{"formula": "BiCdO3", "sg": "R3, no. 146", "case": "absolute temperature 300 K", "xc": "r2SCAN meta-GGA", "size of cubic forces relative to harmonic forces in per cent for classical thermal motion": 18, "four-phonon scattering as a percentage of all scattering of heat-carrying phonons": 7, "percent of lattice heat conduction due to interband phonon tunneling": 13}